## W₅Nb in P-1
HISS+SOC results
unit cell volume: 96.52 Å³
number of formula units Z: 1

## CaH2 in Fm-3m
TPSS results
unit cell volume: 157.4 Å³
number of atoms in the cell: 12

## Ga2Al2AsN3 in P3m1
r2SCAN results
unit cell volume (8 atoms): 113.5 Å³
volume per atom: 14.19 Å³

## thallous triiodide (TlI₃) in Pnma
PET-OMAD-S (machine-learned potential) results
unit cell volume: 605.8 Å³
number of formula units Z: 4

## Ga₃B₃As₄P₂ in P3m1
PBEsol results
unit cell volume (Z = 1): 205.8 Å³

## HgCd₂O₃ in Imm2
PBEsol results
unit cell volume (Z = 2): 201.3 Å³

## Zn₂MgO₃ in P-3m1
MACE-MPA-0 (machine-learned potential) results
unit cell volume (6 atoms): 60.02 Å³

## BaBe2As2 in I4/mmm
r²SCAN+rVV10 results
unit cell volume (10 atoms): 195.7 Å³